Calculated properties

Calculations on rhombohedral MgPtSn (#166) with r²SCAN yield a calculated band gap of 0.0 eV.
Calculations on orthorhombic VTaN2 (#44) with GGA-PBEsol yield a bulk modulus of 355 GPa.